At the r²SCAN level, CsAuCdSe2 in Cmme (+0.75% biaxial strain in the (001) plane) shows a lattice constant a of 6.830 Å, a lattice constant b of 14.52 Å, a lattice constant c of 6.389 Å, a density of 6.294 g/cm³, a mean distance to the nearest neighbour of 2.744 Å and a shortest distance from Cd to its first shell of neighbours of 2.708 Å.
At the r²SCAN level, Zr$_{2}$AgAuZn$_{2}$ in P$\bar{6}$m2 (external pressure of 7.5 GPa) shows a lattice constant a of 4.485 Å, a lattice constant c of 5.771 Å, a density of 10.21 g/cm³, a mean distance to the nearest neighbour of 2.679 Å, a shortest distance from Ag to its first shell of neighbours of 2.589 Å and a longest distance from Ag to its first shell of neighbours of 2.970 Å.
At the r²SCAN level, Mg$_{2}$Zn$_{3}$STe$_{4}$ in R3m (under biaxial strain of +1.5% in the (11$\bar{2}$0) plane) shows a lattice constant a of 4.347 Å, a lattice constant c of 53.62 Å, a density of 4.527 g/cm³, a mean distance to the nearest neighbour of 2.610 Å, a shortest distance from S to its first shell of neighbours of 2.473 Å and a longest distance from S to its first shell of neighbours of 2.603 Å.
At the r²SCAN level, LuPd$_{2}$Si in Pnma shows a lattice constant a of 7.151 Å, a lattice constant b of 6.961 Å, a lattice constant c of 5.425 Å, a density of 10.23 g/cm³, a mean distance to the nearest neighbour of 2.569 Å and a shortest distance between two atoms of 2.457 Å.
At the GGA-PBEsol level, a (010) film of FrNa$_{2}$Bi (thickness: approx. 8 Å, indexing: ordered cell) shows a lattice constant a of 5.478 Å, a lattice constant b of 7.856 Å, a mean distance to the nearest neighbour of 3.351 Å and a height between the outermost atoms of 6.597 Å.
At the r²SCAN level, niobium at the titanium position in α-TiPd (1 out of 16) shows a lattice constant a of 4.569 Å, a lattice constant b of 2.777 Å, a lattice constant c of 4.884 Å, a mean distance from the doped site to its 12 nearest neighbours of 2.819 Å and a change in volume per atom of 0.367 %.
According to r²SCAN, lutetium at the yttrium position (site 1 of 2) in hexagonal YGaO$_{3}$ in P6$_{3}$cm (1 out of 6) has a lattice constant a of 6.034 Å, a lattice constant c of 11.62 Å, a mean distance from the doped site to its 7 nearest neighbours of 2.264 Å and a change in volume per atom of -0.677 %.
At the GGA-PBEsol level, Na$_{2}$BeGeSe$_{4}$ in I$\bar{4}$ shows a lattice constant a of 6.590 Å, a lattice constant c of 8.745 Å, a density of 3.879 g/cm³, a mean distance to the nearest neighbour of 2.412 Å and a mean distance from Na to its 4 nearest neighbours of 2.906 Å.